At the PBEsol level, CuLuSe2 (P3m1) shows a lowest optical phonon at the zone centre (negative if imaginary) of 45.98 cm⁻¹.
According to rVV10, Ta₂Se (#129) (+1% biaxial strain in the (001) plane) has a lowest optical phonon at the zone centre (negative if imaginary) of 44.84 cm⁻¹.